Simulation summary

r²SCAN gives Y₅RhAu₂ (Pbam) a unscreened plasma energy of free electrons of 2.17 eV, a least unscreened plasma energy over polarisations of 1.70 eV, a lowest plasmon of 12.15 eV, a plasmonic quality −ε1/ε2 at 633 nm of 0.23, a sunlight absorbed by an opaque piece of 45 % and a daylight through a 10 nm film of 36 %.